Compound & Space group & System & Functional & Remark & Result \\
\hline
NiRh$_2$Se$_4$ & C2/m, no. 12 & - & HSE & - & hole mass in the heaviest direction 1.7 m_e; hole density of states mass 1.2 m_e; effective density of valence states at 300 K 3.2e+19 per cm³ \\
CaCuAgSn$_2$ & I$\bar{4}$m2, no. 119 & - & r²SCAN & - & quadrupole coupling size (Cu) 0.989 MHz; highest NQR line (Cu) 0.494 MHz; field gradient Vzz (Ag) -0.75 ×10²¹ V/m²; field gradient's asymmetry (Ag) 0.00; field gradient Vzz (Sn) 6.40 ×10²¹ V/m²; field gradient's asymmetry (Sn) 0.19 \\
rhombohedral Ti$_8$C$_5$(01$\bar{1}$2)/orthorhombic Zn$_2$SnO$_4$(001) [spinel (100)] & - & - & r2SCAN+rVV10 & - & shortest distance across 1.92 Å \\
ZrPtSi & Pnma & - & r²SCAN & - & rms displacement along one axis at 0 K (Zr) 0.033 Å; rms displacement along one axis at 0 K (Pt) 0.029 Å; rms displacement along one axis at 0 K (Si) 0.045 Å \\
In$_8$SnBi$_2$ & Immm, no. 71 & - & r²SCAN & - & plasma frequency 5.51 eV; rms Fermi velocity 9.09 ×10⁵ m/s; resistivity times mean free path 15.5 ×10⁻¹⁶ Ω m²; lowest plasma frequency 4.99 eV; highest plasma frequency 5.95 eV; resistivity times mean free path along best axis 13.2 ×10⁻¹⁶ Ω m² \\
Ba$_3$Mg$_4$La(110) & P4/mmm, no. 123 & film 14.6 angstroms in thickness & optB88-vdW & - & work function 1.44 eV \\
TlBiCoF$_6$ & P3, no. 143 & - & r2SCAN+U & - & energy above hull 72 meV/atom; density 6.45 g/cm³; formation energy with spin-orbit coupling -2.241 eV/atom \\
AgAlSbS$_4$ & Imma, no. 74 & - & r²SCAN & - & mean Bader basin volume (Ag) 21.9 Å³; mean Bader basin volume (Al) 4.8 Å³; mean Bader basin volume (Sb) 18.1 Å³; mean Bader basin volume (S) 25.7 Å³ \\
CaMg(AsO4)F & C2/c & - & r²SCAN & elastically unstable & elastic constant (C44) 22.9 GPa; elastic constant (C55) 59.5 GPa; elastic constant (C66) 31.2 GPa; elastic constant (C15) 25.3 GPa; elastic constant (C25) -1.2 GPa; elastic constant (C35) -7.7 GPa \\
Ga$_2$AlSb$_3$(10$\bar{1}$0) & P6$_3$mc, no. 186 & film 7.5 angstroms in thickness & r²SCAN & - & surface energy 0.50 J/m2 \\
LiBeN & P2$_1$/c, no. 14 & at T = 600 K & r²SCAN & - & lattice thermal conductivity within one 100 nm grain (a) 6.3 W/(m K); lattice thermal conductivity within one 100 nm grain (b) 6.3 W/(m K); lattice thermal conductivity within one 100 nm grain (c) 11 W/(m K) \\
HfZr$_3$CN$_3$(100) & Pm$\bar{3}$m, no. 221 & - & RPBE & - & adsorption energy of C by RPBE 2.26 eV \\